Simulation summary

TiPtNiCd (space group No. 119) by GGA-PBEsol → enthalpy of formation -0.45 eV atom⁻¹